Formula & Space group & Theory & Remark & Result \\
\hline
Nb$_3$In & Cmmm & PET-OMat-S (machine-learned potential) & - & conventional cell volume (8 atoms) 154.1 Å³ \\
Ag2ZnPbS4 & I-4 & hybrid DFT (HSE06) & - & conventional cell volume (Z = 2) 383.4 Å³ \\
Cd$_2$SiGeP$_4$ & I$\bar{4}$ & DFT-PBEsol & - & conventional cell volume 344.6 Å³; number of atoms in the cell 16 \\
Ta$_2$Co$_3$Ru$_3$ & Fmmm & SevenNet-0 (machine-learned potential) & - & conventional cell volume (32 atoms) 435.2 Å³ \\
ZnOsPd$_6$ & P4/mmm & MACE-MPA-0 (machine-learned potential) & - & conventional cell volume 120.2 Å³; number of formula units Z 1; volume per atom 15.02 Å³ \\
ScHf$_3$N$_4$ & Pm$\bar{3}$m & DFT (r2SCAN) & - & conventional cell volume (8 atoms) 91.68 Å³ \\
kappa-Co$_3$AlC & Pm$\bar{3}$m & DFT-PBEsol & - & conventional cell volume 50.33 Å³; number of formula units Z 1 \\
ZrTiNb$_2$Mn$_8$ & P3m1 & HISS & doubtful: the cells may be in different spin or electronic states, so their differences needn't come from the stated change & conventional cell volume 153.5 Å³; number of atoms in the cell 12 \\
Ge$_3$S$_2$Se & P$\bar{3}$m1 & DFT (LDA) & - & conventional cell volume 119.7 Å³; number of formula units Z 1 \\
BaCu2O4 & Cmmm & r2SCAN+U & - & conventional cell volume 667.8 Å³; number of atoms in the cell 42 \\
Co$_5$Ga$_3$ & Cmmm & DFT-PBEsol & - & conventional cell volume (Z = 2) 182.4 Å³ \\
Ba$_8$Sr$_8$PbTi$_{15}$O$_{48}$ & Imm2 & r2SCANh & - & conventional cell volume 2003 Å³; number of formula units Z 2 \\